Simulation summary

r2SCAN with spin–orbit coupling gives CoZnAs in P4/nmm an orbital moments (spins along c, Co) of 0.039 μB.

r2SCAN with spin–orbit coupling predicts that ZrFeRhSi₂ in I4̄m2 has an orbital moments (spins along b, Zr) of -0.001 μB and an orbital moments (spins along b, Fe) of 0.055 μB.

r2SCAN with spin–orbit coupling predicts that Y₂Fe₃Al in P6₃/mmc has an orbital moments (spins along c, Y) of -0.003 μB.

r2SCAN with spin–orbit coupling predicts that PbFCl-type EuIF has an orbital moments (spins along a, I) of 0.002 μB.

r2SCAN with spin–orbit coupling gives MnRhCuAu in I4̄m2 an orbital moments (spins along a, Cu) of 0.003 μB and an orbital moments (spins along a, Au) of 0.028 μB.

r2SCAN with spin–orbit coupling predicts that ScHfCoSi2 in C2/m has an orbital moments (spins along b, Co) of 0.027 μB.

r2SCAN with spin–orbit coupling predicts that YCrF₆ in C2/m has an orbital moments (spins along b, Cr) of -0.028 μB.

r2SCAN with spin–orbit coupling gives Y₃VFe₈ in R3m an orbital moments (spins along c, V) of -0.038 μB and an orbital moments (spins along a, V) of -0.036 μB.

r2SCAN with spin–orbit coupling predicts that Fe3Co in P2/m has an orbital moments (spins along b, Co) of 0.070 μB.

r2SCAN with spin–orbit coupling gives NiPdPtZn in I4̄m2 an orbital moments (spins along c, Ni) of 0.067 μB and an orbital moments (spins along a, Pt) of 0.064 μB.

r2SCAN with spin–orbit coupling predicts that VPdAu in I4mm has an orbital moments (spins along [1 −1 0], Pd) of 0.005 μB and an orbital moments (spins along [110], Pd) of -0.003 μB.

r2SCAN with spin–orbit coupling gives MoFe3Pt4 in Pmma an orbital moments (spins along c, Mo) of -0.004 μB.

r2SCAN with spin–orbit coupling gives HfFeCoSn in F4̄3m an orbital moments (spins along c, Fe) of 0.042 μB, an orbital moments (spins along c, Co) of 0.067 μB and an orbital moments (spins along a, Co) of 0.063 μB.

r2SCAN with spin–orbit coupling gives Ca2CrRuO6 in C2/m an orbital moments (spins along b, Cr) of -0.028 μB.

r2SCAN with spin–orbit coupling gives CrTi₂S₄ in C2/m an orbital moments (spins along b, Ti) of -0.008 μB and an orbital moments (spins along [−0.12 0 1], Ti) of -0.007 μB.

r2SCAN with spin–orbit coupling predicts that CrWN2 in Amm2 has an orbital moments (spins along c, W) of -0.002 μB and an orbital moments (spins along b, W) of -0.004 μB.

r2SCAN with spin–orbit coupling predicts that V₆FePt in Pm3̄ has an orbital moments (spins along a, Fe) of 0.035 μB.

r2SCAN with spin–orbit coupling predicts that VPt₁₂In₃ in P4/mmm has an orbital moments (spins along c, V) of 0.072 μB and an orbital moments (spins along a, V) of 0.056 μB.

r2SCAN with spin–orbit coupling predicts that VFeRuIr in Pmmm has an orbital moments (spins along b, Fe) of 0.055 μB.

r2SCAN with spin–orbit coupling gives Y₂CoPd in P4/mmm an orbital moments (spins along c, Co) of 0.053 μB, an orbital moments (spins along c, Pd) of -0.001 μB, an orbital moments (spins along a, Co) of 0.057 μB and an orbital moments (spins along a, Pd) of 0.007 μB.

r2SCAN with spin–orbit coupling predicts that VPt₉Zn₂ in P4/mmm has an orbital moments (spins along c, V) of 0.044 μB and an orbital moments (spins along a, V) of 0.066 μB.

r2SCAN with spin–orbit coupling gives Mn2PdAu9 in P4/mmm an orbital moments (spins along c, Pd) of 0.010 μB and an orbital moments (spins along a, Pd) of 0.012 μB.

r2SCAN with spin–orbit coupling predicts that NbMo₂Fe₉ in R3̄m has an orbital moments (spins along c, Nb) of -0.024 μB and an orbital moments (spins along a, Nb) of -0.008 μB.

r2SCAN with spin–orbit coupling predicts that Mn₂RuIr₉ in P4/mmm has an orbital moments (spins along c, Mn) of 0.070 μB and an orbital moments (spins along a, Mn) of 0.081 μB.

r2SCAN with spin–orbit coupling predicts that Sr₂CoAuN in P4/mmm has an orbital moments (spins along c, Co) of 0.044 μB and an orbital moments (spins along a, Co) of 0.057 μB.

r2SCAN with spin–orbit coupling gives AuCrTe₂ in R3̄m an orbital moments (spins along c, Cr) of 0.048 μB.

r2SCAN with spin–orbit coupling gives Na₃CoCr₃S₈ in R3̄m an orbital moments (spins along c, Co) of -0.014 μB and an orbital moments (spins along a, Co) of -0.010 μB.

r2SCAN with spin–orbit coupling gives CrRh₄Pt₄ in I4/mmm an orbital moments (spins along c, Cr) of 0.050 μB and an orbital moments (spins along a, Cr) of 0.040 μB.

r2SCAN with spin–orbit coupling predicts that MgZr₂Fe in P4/mmm has an orbital moments (spins along c, Fe) of 0.039 μB.

r2SCAN with spin–orbit coupling gives Fe₂CoNi₈ in C2/m an orbital moments (spins along b, Co) of 0.079 μB.

r2SCAN with spin–orbit coupling predicts that NiPdCuAu in I-4m2 has an orbital moments (spins along b, Ni) of 0.069 μB, an orbital moments (spins along b, Pd) of 0.008 μB and an orbital moments (spins along b, Au) of 0.015 μB.

r2SCAN with spin–orbit coupling gives ZrVGe in P4/nmm an orbital moments (spins along c, V) of -0.017 μB and an orbital moments (spins along a, V) of -0.019 μB.